Computed values

| Crystal | Symmetry | Case | Functional | Remark | Result |
|---|---|---|---|---|---|
| Ru$_3$TaY$_2$ | Cmmm | - | r2SCAN | - | Ta–Ru nearest-neighbor distance 2.66 Å; Y–Ru nearest-neighbor distance 2.79 Å |
| WTaSe$_4$ | P$\bar{6}$m2 | - | r2SCAN+rVV10 | - | reflectivity at 450 nm 42 %; reflectivity at 550 nm 33 %; reflectivity at 633 nm 31 %; reflectivity at 650 nm 31 % |
| Ge$_2$Si$_2$O$_7$ | C2 | - | HSE06 | - | calculated E$_g$^dir 4.64 eV; calculated band gap including spin-orbit coupling 4.48 eV |
| KCsS | R$\bar{3}$m | - | PET-OMAD-S (machine-learned potential) | - | single-crystal elastic constant C44 9.58 GPa; Poisson's ratio ν$_H$ in the Hill approximation 0.313; aggregate compressional wave velocity V$_P$ 3.005 km/s; polycrystalline shear wave velocity 1.569 km/s; Debye temperature from elastic wave velocities 155.6 K |
| Sn$_4$Ag$_3$ | C2/m | - | r2SCAN | - | DOS at E$_F$ with SOC 0.36 per eV per atom |
| Si2N2O | Cmc21 | vacancy of O next to interstitial H | HSE06 | v_O–H_i(+3) is lower with its parts further apart; the atom fills the vacancy | (3+/+) thermodynamic transition level above the valence band edge 0.01 eV; (3+/+) thermodynamic transition level below the conduction band edge 6.59 eV |
| Ag$_7$Ge | Fm$\bar{3}$m | - | r2SCAN | - | Ag 4d orbital occupancy per atom 9.9; occupied Ag 4d band center relative to the Fermi level -4.89 eV; Ge 4s orbital occupancy per atom 1.8; occupied Ge 4s band center relative to the Fermi level -8.34 eV; Ge 4p orbital occupancy per atom 3.2; occupied Ge 4p band center relative to the Fermi level -3.42 eV |
| In2BN2P | Imm2 | - | PBEsol | without LO-TO splitting | top zone-centre optical mode 888 1/cm |